| crystal | symmetry | method | result |
|---|---|---|---|
| In4TeSeS2 | P3m1 | PBE+D3(BJ) | cell volume 235.0 Å³; number of atoms in the cell 8 |
| HfW2GeO8 | P4/mmm | DFT (PBEsol) | cell volume (12 atoms) 121.1 Å³ |
| Mg2Zn3S4Se | Imm2, no. 44 | HSE06 hybrid DFT | cell volume (20 atoms) 429.8 Å³ |
| TaMoS2Te2 | P-6m2, no. 187 | PBE+D3(BJ) | cell volume 126.5 Å³; number of formula units Z 1 |
| CsAuHgTe2 | Cmme, no. 67 | r2SCAN+D3(BJ)-ATM | cell volume (Z = 4) 735.7 Å³ |
| Ti3TaNb2Ru6 | P-3m1, no. 164 | r2SCAN meta-GGA | cell volume 181.2 Å³; number of formula units Z 1 |
| Ca3SO5 | Imm2, no. 44 | DFT (PBEsol) | cell volume 252.9 Å³; number of formula units Z 2 |
| Sn3C | P6_3mc, no. 186 | rev-vdW-DF2 | cell volume (Z = 2) 201.9 Å³ |
| Li2Ga2Se3S | C2, no. 5 | HSE06 hybrid DFT | cell volume 360.0 Å³; number of formula units Z 2; volume per atom 22.50 Å³ |
| CdNi2Si2 | I4/mmm, no. 139 | r2SCAN meta-GGA | cell volume 143.7 Å³; number of formula units Z 2 |
| LiMgGe | Pmmn, no. 59 | r2SCAN meta-GGA | cell volume (6 atoms) 104.2 Å³ |
| HfTi2SnC2Sb | P2/m, no. 10 | r2SCAN meta-GGA | cell volume 233.5 Å³; number of atoms in the cell 14 |